Crystal; Symmetry; Theory; Hole mass within layers [m_e]; Hole density of states mass [m_e]; Effective density of valence states at 300 K [per cm³]; Distance to the next valence band of its spin [eV]; Distance to the valence top of the other spin [eV]
RbReH₂Cl₈; P-1, #2; r²SCAN+rVV10; 5.1; 4.4; 2.3e+20; 0.02; 1.03
C₈H₂₀Cu₃N₂O₁₄P₄; P-1, #2; r²SCAN+rVV10; 6.3; 9.2; 7e+20; 0.06; 0.08